{"formula": "RbNa(N3)2", "sg": "Pnma", "xc": "HSE06, on the structure from r2SCAN+rVV10, of the electrons alone, at long wavelengths", "HSE06 birefringence": 0.362, "n_HSE06": 1.476}
{"formula": "GeAs2Se3", "sg": "P41212, tetragonal", "xc": "HSE06, on the structure from r2SCAN+rVV10, of the electrons alone, at long wavelengths", "HSE06 birefringence": 0.138, "n_HSE06": 2.799}